Calculated properties

compound, symmetry, theory, result
HfO₆Pb₂Ti, "P4/mmm, tetragonal", GGA-PBEsol, unit cell volume 130.5 Å³; number of atoms in the cell 10
Sr2NiZnN, P4/mmm, AM05, unit-cell volume 103.1 Å³; number of formula units Z 1
AsLu₄Te₃, "Cmmm, orthorhombic", GGA-PBEsol, unit cell volume (16 atoms) 408.1 Å³
La₅S₈Tl, "I-4, tetragonal", r²SCAN, unit-cell volume (Z = 2) 690.5 Å³
Y2ScGaN4, P4mm, LDA, volume of the unit cell 98.29 Å³; number of formula units Z 1; volume per atom 12.29 Å³
AlAs₄Ga₁₀InP₈, "Cm, monoclinic", SevenNet-0 (machine-learned potential), volume of the conventional unit cell (48 atoms) 1062 Å³; volume per atom 22.13 Å³
AlAu₂Cu, "P4/mmm, tetragonal", PET-OMAD-S (machine-learned potential), volume of the conventional unit cell 59.71 Å³; number of formula units Z 1; volume per atom 14.93 Å³
Pt₂Ti, "I4/mmm, tetragonal", GGA-PBEsol, unit cell volume (Z = 2) 91.73 Å³
AsCa₂Sb, "P2₁2₁2₁, orthorhombic", r²SCAN, cell volume 473.4 Å³; number of formula units Z 4
CdTa₃, "C2/m, monoclinic", r²SCAN, volume of the unit cell (Z = 4) 297.6 Å³; volume per atom 18.60 Å³
CdS, R3m, Stillinger-Weber (force field), "volume of the conventional unit cell (hexagonal axes, 18 atoms) 447.0 Å³"
In, "I4/mmm, tetragonal", r²SCAN, unit cell volume (2 atoms) 52.60 Å³